At the r²SCAN level, trigonal CaSnIrO6 (space group P-31c, trigonal) shows a one-dimensional rms displacement of Ca atoms at 298 K of 0.085 Å, a one-dimensional rms displacement of Sn atoms at 298 K of 0.073 Å, a one-dimensional rms displacement of Ir atoms at 298 K of 0.065 Å and a one-dimensional rms displacement of O atoms at 298 K of 0.087 Å. At the r²SCAN level, rhombohedral YScO2 (space group R-3m, rhombohedral) shows an Y 4d contribution to N(E_F) in states per eV per Y atom of 0.097, a Sc 3d contribution to N(E_F) in states per eV per Sc atom of 0.43 and an O 2p contribution to N(E_F) in states per eV per O atom of 0.013. At the HSE06+D3(BJ) level, a neutral missing Te atom (v_{Te}) in trigonal Pt3TeS3Se2 (space group P3m1, trigonal) (36 atoms/cell) shows a mean density of states in a window of roughly ±0.4 eV centred on E_F of 0.144 states/eV per atom. According to r²SCAN, cubic YbFe4Sb12 (space group Im-3, cubic) has an average Bader volume of Yb of 18.0 Å^3, an average Bader volume of Fe of 13.4 Å^3 and an average Bader volume of Sb of 26.3 Å^3. At the r²SCAN level, orthorhombic ScInN (space group Pmmn, orthorhombic) shows a ρ of 5.88 g/cm3, an E_coh of 5.18 eV atom⁻¹ and a total density of states (TDOS) at E_F of 0.16 per eV per atom. According to r²SCAN, rhombohedral CuInS2 (space group R3m, rhombohedral) has an imaginary dielectric function ε_2 (interband only) at 3 eV of 4.2 and an imaginary dielectric function ε_2 (interband only) at 5 eV of 6.5. According to r2SCAN with HSE06 band edges, a substitutional Al impurity at the Si site (Al_{Si}) in larnite (Ca2SiO4) has a number of unpaired spins in charge state 0 of 1 and a number of unpaired spins in charge state -1 of 0.00. According to r²SCAN, CaCu5-type YFe5 has a plasma energy ħω_p of 4.27 eV, a root mean square (RMS) electron velocity on the Fermi surface of 3.54 ×10⁵ m/s, an electrical resistivity times electron MFP of 13.1 ×10⁻¹⁶ Ω m², a smallest intraband plasma frequency of 4.21 eV, a largest principal plasma frequency of 4.39 eV and a ρ × λ (best axis) of 11.7 ×10⁻¹⁶ Ω m². At the r²SCAN level, orthorhombic Mg3Zn2Cu (space group Cmmm, orthorhombic) (keeping the Mg3Au2Cu lattice) (remark: without LO-TO splitting) shows a top zone-centre optical mode of 271 cm^-1. According to r²SCAN, trigonal Hf5Hg3N3 (space group P3m1, trigonal) has a bulk elastic modulus of 155 GPa. According to r2SCAN+SOC, rhombohedral CuRhS2 (space group R-3m, rhombohedral) has a valence-band spin splitting of 0.00 meV, a coefficient α of the SOC-induced valence-band spin splitting of 0.00 eV Å, a spin splitting of the conduction band of 0.00 meV and a conduction-band spin-splitting coefficient α of 0.00 eV Å. According to r²SCAN, Cu2HfS3 (space group P21/m) has a spin-orbit-corrected cohesive energy E_coh of 4.79 eV atom⁻¹. According to r2SCAN+rVV10, triclinic C3H16Cd2N2O14S3 (space group P-1, triclinic) has a hole eff. mass (4° from [110]) of 4.8 mₑ and a hole eff. mass (12° from [1−10]) of 39 mₑ. At the r²SCAN level, monoclinic Ca6S5Se (space group C2/m, monoclinic) (remark: without LO-TO splitting) shows a top zone-centre optical mode of 276 cm^-1. According to r²SCAN, La2YAu (space group P4mm) has a La 5d electron count per atom (filled states) of 2.3, a centre of gravity of the occupied La 5d states with respect to the Fermi energy of -1.00 eV, a La 4f electron count per atom (filled states) of 0.1, a centre of gravity of the occupied La 4f states with respect to the Fermi energy of -0.73 eV, an Y 4d electron count per atom (filled states) of 2.0 and a centre of gravity of the occupied Y 4d states with respect to the Fermi energy of -1.69 eV. According to r²SCAN, monoclinic Ni2RhZn2 (space group C2/m, monoclinic) has an EFG V_zz (Zn) of 2.66 ×10²¹ V/m², a zinc electric field gradient (EFG) asymmetry parameter of 0.35, a magnitude of C_Q(Zn) of 7.85 MHz and a position of the highest-frequency peak in the zinc NQR spectrum of 2.30 MHz. At the r2SCAN+rVV10 level, monoclinic C14H10Li2O6 (space group P21/c, monoclinic) shows a Li-projected ⟨ω_ph⟩ of 448 cm^-1, a H-projected ⟨ω_ph⟩ of 1667 cm^-1, a C-projected ⟨ω_ph⟩ of 882 cm^-1 and an O-projected ⟨ω_ph⟩ of 456 cm^-1. According to r²SCAN, Cs3KHg2H8 (space group P-3m1) has a conduction-band density-of-states effective mass of 0.59 mₑ, a CB effective density of states at 300 K of 1.2e+19 cm⁻³, an energy difference between the first and second conduction bands of 0.82 eV, a hole mass of 1.6 mₑ, a hole DOS effective mass of 2.4 mₑ and an effective density of states in the valence band at 300 K of 9.2e+19 cm⁻³. According to r2SCAN+rVV10, amorphous As34In9Se57 (remark: a learned potential made the glass; this method failed its lab check; its conductivities tend to be low) has an AF thermal conductivity at 600 K of 0.158 W/(m K). According to r2SCAN+rVV10, rhombohedral CsAmSe2 (space group R-3m, rhombohedral) has an average partial charge on cesium by Bader partitioning of 0.77 e, an average partial charge on americium by Bader partitioning of 1.66 e and an average partial charge on selenium by Bader partitioning of -1.21 e. At the r2SCAN+SOC level, rhombohedral HfZr3S8 (space group R-3m, rhombohedral) (remark: The undoped crystal's own electrons and holes change the coefficient by 10 μV/K or more up to 10¹⁸ per cm³ at 900 K, and the second set's often at heavier doping and lower temperature too. Those values hang on the gap, and on giving electrons and holes the same relaxation time. r2SCAN usually makes a gap too narrow. HSE06 gives these bands a gap of 1.60 eV) shows a 600 K thermoelectric power (TEP) without doping of -212 μV/K and a 900 K thermoelectric power (TEP) without doping of -143 μV/K. According to TASK, a neutral Se vacancy (site 2 of 2) in Pb3SSe2 (space group P21/m) (24-atom cell) has a calculated widest DOS gap near the Fermi level E_F of 0.809 eV and a calculated HOMO-LUMO energy gap ΔE_HL of 0.809 eV. At the r2SCAN+rVV10 level, KAcSiSe4 (space group P21/m) shows a Se 4p electron count per atom (filled states) of 4.6 and a centroid of the occupied Se 4p PDOS (E_VBM = 0) of -1.86 eV. At the r2SCAN+D3(BJ)+SOC level, a neutral missing P atom (v_{P}) in orthorhombic CdSiAsP (space group I212121, orthorhombic) (relative to the pure elements, supercell of 32 atoms) (remark: doubtful: it includes the strain energy of another functional's geometry) shows a ΔE_f of 3.07 eV.